{"compound": "hexagonal AlBNSb", "space_group": "P-6m2", "method": "PBE+D3", "unit cell volume (Z = 1) [Å³]": 78.20}
{"compound": "monoclinic Zr5CN4", "space_group": "C2/m", "method": "r²SCAN", "cell volume V [Å³]": 245.4, "number of atoms in the cell": 20}
{"compound": "lonsdaleite (carbon)", "space_group": "P6_3/mmc", "method": "PET-MAD-S 1.6+D3(BJ) (machine-learned potential)", "volume of the unit cell [Å³]": 22.46, "number of atoms in the cell": 4}
{"compound": "cubic MgCaAuAg", "space_group": "F-43m", "method": "r²SCAN", "unit-cell volume (16 atoms) [Å³]": 336.8, "volume per atom [Å³]": 21.05}
{"compound": "monoclinic KRbTl2O2", "space_group": "Cm", "method": "MACE-MPA-0 (machine-learned potential)", "unit cell volume [Å³]": 308.3, "number of formula units Z": 2}
{"compound": "monoclinic FeNiB2", "space_group": "P2_1/m", "method": "GGA-PBEsol", "unit-cell volume (8 atoms) [Å³]": 61.53}
{"compound": "hexagonal KNiTe3", "space_group": "P6_3/mmc", "method": "r2SCAN+rVV10", "cell volume (10 atoms) [Å³]": 302.2}
{"compound": "orthorhombic CaSn2O5", "space_group": "Cmcm", "method": "HSE", "unit cell volume (Z = 4) [Å³]": 453.4}
{"compound": "rock-salt HgSe", "space_group": "Fm-3m", "method": "DFT-LDA", "unit cell volume (8 atoms) [Å³]": 177.3}
{"compound": "monoclinic Sn2P2SeS5", "space_group": "Pc", "method": "r²SCAN", "volume of the conventional unit cell [Å³]": 504.0, "number of atoms in the cell": 20, "volume per atom [Å³]": 25.20}
{"compound": "hexagonal La2Ni2Cl", "space_group": "P-6m2", "method": "r2SCAN+rVV10", "unit-cell volume (Z = 1) [Å³]": 115.1}
{"compound": "ScIrGa2", "space_group": "P21/m", "method": "r²SCAN", "unit cell volume [Å³]": 133.7, "number of atoms in the cell": 8}
{"compound": "tetragonal MnFeCo3Ni3", "space_group": "P4mm", "method": "PET-OMat-S (machine-learned potential)", "unit-cell volume [Å³]": 88.88, "number of atoms in the cell": 8}
{"compound": "monoclinic CoMnVS4", "space_group": "Cm", "method": "GGA-PBEsol", "unit cell volume [Å³]": 186.5, "number of formula units Z": 2}
{"compound": "tetragonal Ir3O7", "space_group": "P4_2/mnm", "method": "r²SCAN", "cell volume V [Å³]": 439.6, "number of formula units Z": 4, "volume per atom [Å³]": 10.99}
{"compound": "rhombohedral potassium hexafluoroniobate (KNbF6)", "space_group": "R3m", "method": "GGA-PBE", "unit cell volume (hexagonal axes, Z = 3) [Å³]": 708.5, "volume per atom [Å³]": 29.52}
{"compound": "Rb4Ge(P2Se6)2", "space_group": "Pca21", "method": "rVV10", "cell volume (Z = 4) [Å³]": 2535}
{"compound": "Pd6PH3", "space_group": "P4mm", "method": "r²SCAN", "unit cell volume (10 atoms) [Å³]": 112.9}
{"compound": "rhombohedral Y2Au5In", "space_group": "R-3m", "method": "r²SCAN", "cell volume (hexagonal axes) [Å³]": 492.2, "number of formula units Z": 3}
{"compound": "CuAlSi2TeS5", "space_group": "P2", "method": "r²SCAN", "unit cell volume (10 atoms) [Å³]": 214.4}
{"compound": "tetragonal lead dihydride (PbH2)", "space_group": "P4_12_12", "method": "DFT-LDA", "unit cell volume (Z = 4) [Å³]": 179.9, "volume per atom [Å³]": 14.99}
{"compound": "tetragonal GeSi3", "space_group": "P-4m2", "method": "r²SCAN", "unit cell volume [Å³]": 165.8, "number of formula units Z": 2, "volume per atom [Å³]": 20.73}
{"compound": "triclinic Mn12P23N", "space_group": "P1", "method": "r²SCAN", "conventional cell volume (36 atoms) [Å³]": 486.4}
{"compound": "orthorhombic TaNbC2", "space_group": "Pmm2", "method": "DFT-LDA", "unit-cell volume [Å³]": 44.53, "number of atoms in the cell": 4}
{"compound": "monoclinic C2H8CdI2N4Se2", "space_group": "P2_1/c", "method": "r2SCAN+D3(BJ)", "unit-cell volume [Å³]": 1230, "number of formula units Z": 4}
{"compound": "monoclinic Ni2(PO4)F", "space_group": "C2/m", "method": "r2SCAN+U", "unit cell volume (32 atoms) [Å³]": 379.5}
{"compound": "tetragonal barium antimonate (BaSb2O6)", "space_group": "P4/mmm", "method": "GGA-PBEsol", "unit cell volume [Å³]": 128.1, "number of formula units Z": 1}
{"compound": "tetragonal MgPbO2", "space_group": "P4mm", "method": "rev-vdW-DF2", "volume of the unit cell (Z = 3) [Å³]": 212.1, "volume per atom [Å³]": 17.67}
{"compound": "orthorhombic Co4CN", "space_group": "Fdd2", "method": "PET-OMat-S (machine-learned potential)", "unit cell volume [Å³]": 439.2, "number of atoms in the cell": 48}
{"compound": "tetragonal LaAu2GaSi", "space_group": "P4/nmm", "method": "r²SCAN", "volume of the conventional unit cell [Å³]": 201.8, "number of atoms in the cell": 10}
{"compound": "monoclinic MgZnSi2N4", "space_group": "Pc", "method": "r2SCAN+rVV10", "conventional cell volume [Å³]": 165.9, "number of formula units Z": 2}
{"compound": "hexagonal tantalum nitride (TaN)", "space_group": "P6_3mc", "method": "PET-MAD-S 1.6 (machine-learned potential)", "cell volume (Z = 2) [Å³]": 51.41}